Computed values

formula	symmetry	functional	result
Mn4Pt5	I4/mmm	PET-OMat-S (machine-learned potential)	unit cell volume 271.8 Å³; number of formula units Z 2
Ba2TiO3(TeO3)	R3, no. 146	r²SCAN	unit cell volume (hexagonal axes, 30 atoms) 455.7 Å³; volume per atom 15.19 Å³